Calculated properties

Formula	Symmetry	Method	Result
Gd₅Au₂Sb	I4/mcm	DFT-r2SCAN	shortest Au–Au distance 2.93 Å; closest Gd–Au contact distance 3.07 Å; closest Gd–Sb contact distance 3.31 Å
Y₃Ag₃In₈	Immm	DFT-r2SCAN	interband ε2 at 3 eV 17; interband ε2 at 5 eV 5.0